crystal  symmetry  functional  remark  mixing enthalpy with respect to Pca21 GeO and Pca21 SnO [meV atom⁻¹]
SnGe3O4  #1  HSE06  doubtful: it includes the strain energy of another functional's geometry  -8.082